DFT results

* tetragonal LiNi5Si2 (P4/mmm): DFT-LDA unit cell volume (Z = 1) 79.84 Å³
* orthorhombic Zn5TeSe4 (Immm): r2SCAN+D3(BJ) unit cell volume 387.2 Å³, number of formula units Z 2, volume per atom 19.36 Å³
* rhombohedral BaPt2In (R-3m): r2SCAN meta-GGA unit cell volume (hexagonal axes) 311.4 Å³, number of formula units Z 3
* monoclinic TaNi4Ga (C2/m): r2SCAN meta-GGA unit cell volume (Z = 2) 145.0 Å³
* monoclinic LaO(O2) (C2/m): r2SCAN+rVV10 unit cell volume (Z = 4) 211.4 Å³
* tetragonal CoNiSi4 (P4/mmm): PET-OMat-S (machine-learned potential) unit cell volume 77.65 Å³, number of formula units Z 1, volume per atom 12.94 Å³
* triclinic CdZn2(BO3)2 (P1): r2SCAN meta-GGA unit cell volume (22 atoms) 244.6 Å³
* orthorhombic Mn5V3 (Cmmm): DFT (PBEsol) unit cell volume 181.2 Å³, number of atoms in the cell 16, volume per atom 11.33 Å³
* TaNb2Cu6In3 (Cmmm): PET-OMAD-S (machine-learned potential) unit cell volume 367.8 Å³, number of atoms in the cell 24
* monoclinic Ba2PdPtTe2 (Pc): HISS unit cell volume (12 atoms) 349.6 Å³
* orthorhombic Cu2AlTeSe2 (Cmc21): MACE-MPA-0 (machine-learned potential) unit cell volume (24 atoms) 574.2 Å³, volume per atom 23.93 Å³
* TiRu5 (P-62m): HSE06 hybrid DFT unit cell volume 81.56 Å³, number of atoms in the cell 6